Simulation summary

Formula; Space group; Functional; Result
HgCdSeS; Pmm2; MACE-MPA-0+D3(BJ) (machine-learned potential); "unit cell volume 109.8 Å³; number of formula units Z 1"
Cs₃CuPb₂Ge₂; Pmmn; r2SCAN+rVV10; unit cell volume (16 atoms) 605.1 Å³
wulfenite (PbMoO₄); I4₁/a; DFT-PBEsol; unit cell volume (24 atoms) 352.6 Å³
TaCuAl; Imma; DFT-HSE06; "unit cell volume 173.4 Å³; number of formula units Z 4"
InAl₄Sb₂P₃; Cm; DFT-r2SCAN; "volume of the unit cell 494.4 Å³; number of atoms in the cell 20; volume per atom 24.72 Å³"
Hf₄CN; I4₁md; DFT-PBEsol; "cell volume V (Z = 4) 372.5 Å³; volume per atom 15.52 Å³"
Ag₂ZnSe₄; I4₁/a; HSE12; cell volume (Z = 4) 609.7 Å³
BP; P6₃/mmc; rVV10; "cell volume V 66.40 Å³; number of atoms in the cell 4"